Calculated properties

We ran r²SCAN on Ag5Se [Cmmm, No. 65] and found that its energy above hull is 46 meV/atom, its cohesive energy is 2.83 eV/atom, its states at Fermi level is 0.20 per eV per atom, its unenhanced Sommerfeld coefficient is 2.82 mJ/(mol K²) and its density is 9.46 g/cm³. We ran r²SCAN on NiYB4 [I4/mmm, No. 139] and found that its isochoric heat capacity (50 K) is 9.0 J/(mol K), its isochoric heat capacity (100 K) is 32.4 J/(mol K), its isochoric heat capacity (200 K) is 70.8 J/(mol K), its isochoric heat capacity (298 K) is 96.6 J/(mol K), its isochoric heat capacity (600 K) is 130.8 J/(mol K) and its isochoric heat capacity (1000 K) is 142.2 J/(mol K).